Computed values

Crystal; Space group; Method; Result
KSc2F7; Cmmm; r²SCAN; volume of the conventional unit cell (Z = 2) 279.4 Å³
SrNi₆Al₆TiO₁₈; R-3; r²SCAN+U; "conventional cell volume (hexagonal axes) 914.9 Å³; number of atoms in the cell 96"
GeS2Br6F6; P-3; r²SCAN+D4; unit-cell volume (Z = 1) 346.1 Å³
TaW₄S; P4/nmm; r²SCAN+rVV10; volume of the conventional unit cell (Z = 2) 194.4 Å³
YSc2InN4; Cmme; PBE; unit-cell volume (32 atoms) 411.1 Å³
Li3ScTiV3Co5Ge5; Cm; optB86b-vdW; "cell volume 459.7 Å³; number of atoms in the cell 36; volume per atom 12.77 Å³"
NaCa₂OsO₆; P2₁; r²SCAN; "cell volume V 253.2 Å³; number of atoms in the cell 20; volume per atom 12.66 Å³"
SiC; P-6m2; LDA; unit cell volume (Z = 1) 17.73 Å³
monoclinic YO(OH); -; r²SCAN; cell volume (Z = 2) 88.32 Å³
HfSnGe₂O₈; Cm; SevenNet-0+D3(BJ) (machine-learned potential); "cell volume 295.2 Å³; number of atoms in the cell 24"
ZrGe3O8; Immm; PBEsol; "cell volume V (Z = 2) 247.9 Å³; volume per atom 10.33 Å³"
Ag₆InSn; P-6m2; GAM; volume of the unit cell (Z = 1) 161.3 Å³
In₃Sc₃B₂N₈; P3m1; PBE; "unit cell volume 210.4 Å³; number of formula units Z 1"
HfTi3Sb2; I4mm; r²SCAN; "cell volume 234.6 Å³; number of formula units Z 2"
Sn₂PbS₂I₂; C2/m; HSE06; "conventional cell volume (14 atoms) 507.9 Å³; volume per atom 36.28 Å³"
Pt₂InP; P-4m2; r²SCAN+rVV10; "volume of the unit cell 85.56 Å³; number of atoms in the cell 4"